r2SCAN meta-GGA predicts that Ta5Nb4Pd [P4/mmm] has an ε″ (interband, 0.5 eV) of 110, an ε″ (interband, 0.75 eV) of 64, an ε″ (interband, 1 eV) of 43, an ε″ (interband, 1.25 eV) of 37, an ε″ (interband, 1.5 eV) of 23 and an ε″ (interband, 2 eV) of 18.
HSE06+SOC predicts that holes in Ba2Cu2HfSe5 [C2/m] has a thermoelectric power at 300 K and a carrier density of 1e+18 cm⁻³ of 403 uV/K, a thermoelectric power at 300 K and a carrier density of 1e+19 cm⁻³ of 214 uV/K, a thermoelectric power at 300 K and a carrier density of 1e+20 cm⁻³ of 96 uV/K and a thermoelectric power at 300 K and a carrier density of 1e+21 cm⁻³ of 47 uV/K.
r²SCAN+rVV10 gives a-AsTeSe (atomic ratio As:Te:Se = 26:33:41) (remark: a learned potential made the glass) a mass density (ρ) of 4.91 g/cc.
PBEsol+DMFT gives HfFe2Al [Immm] a largest lasting magnetic moment of any d shell in the paramagnetic regime of 0.462 μB, a largest instantaneous d-shell magnetic moment of 1.719 μB and a quasiparticle mass enhancement factor m*/m_b of 1.561.